{"compound": "KMgC3Sb", "space_group": "P-3m1", "method": "r2SCAN+rVV10", "calculated density [g/cm3]": 3.18, "energy relative to competing phases [meV/atom]": 119, "E_coh [eV per atom]": 5.03, "total DOS at the Fermi energy [per eV per atom]": 0.27}
{"compound": "Rb2MnF5", "space_group": "P4/mmm", "method": "r2SCAN+rVV10", "calculated density [g/cm3]": 3.65, "energy relative to competing phases [meV/atom]": -5, "E_coh [eV per atom]": 4.25}
{"compound": "BiZnSrSb", "space_group": "Pnma", "method": "r²SCAN", "calculated density [g/cm3]": 6.87, "energy relative to competing phases [meV/atom]": 14, "E_coh [eV per atom]": 2.66, "total DOS at the Fermi energy [per eV per atom]": 0.083}
{"compound": "UO2", "space_group": "Cmce", "method": "r2SCAN+U", "calculated density [g/cm3]": 10.88, "energy relative to competing phases [meV/atom]": -164, "expt.": "UO2 (face-centred cubic, Fm-3m): density 10.96 g/cm³"}